Computed values

Formula, Space group, Case, Theory, Isomeric shift of Sb referred to InSb [mm/s], Sb quadrupole coupling constant [mm/s], V_zz at the Sb nucleus [×10²¹ V/m²], η_Q(Sb)
cesium gold antimonide Cs4AuSb, C2/c, 121Sb nuclear gamma resonance (NGR) spectrum, r2SCAN, 0.53, -2.74, 6.26, 0.52
Ni9CuSb2, P4/mmm, 121Sb Mössbauer spectrum, r2SCAN, 2.93, -0.72, 1.64, 0.00
LiMoSb2O8, Cmmm, 121Sb Mössbauer spectrum, r2SCAN, 7.89, -3.18, 7.26, 0.03
nickel aluminum antimonide Ni6AlSb, P4/mmm, 121Sb nuclear gamma resonance (NGR) spectrum, r2SCAN, 2.73, -1.90, 4.34, 0.00
cesium strontium magnesium antimonide Cs2SrMgSb2, Ibam, 121Sb nuclear gamma resonance (NGR) spectrum, r²SCAN+rVV10, 1.16, 4.62, -10.5, 0.71
WCdSbO6, P42nm, 121Sb nuclear gamma resonance (NGR) spectrum, r2SCAN, 6.64, 4.94, -11.3, 0.57
lanthanum nickel antimonide La6NiSb2, P-62m, 121Sb nuclear gamma resonance (NGR) spectrum, r²SCAN+rVV10, 1.32, 0.88, -2.01, 0.68
bismuth antimonide, R-3m, 121Sb nuclear gamma resonance (NGR) spectrum, r²SCAN+rVV10, -2.62, 1.91, -4.36, 0.00
In3Pb2SbS8, R3m, 121Sb nuclear gamma resonance (NGR) spectrum, r²SCAN+rVV10, -4.25, 9.22, -21.0, 0.00